DFT results

Task: estimate the r²SCAN result for AlFeMn [P4/nmm, No. 129] (remark: doubtful).
Answer: cell volume 79.72 Å³, number of atoms in the cell 6 and volume per atom 13.29 Å³

Q: What does r²SCAN give for NpCuPb2O8 [C2/m, No. 12]?
A: The cell volume is 327.6 Å³ and the number of formula units Z is 2.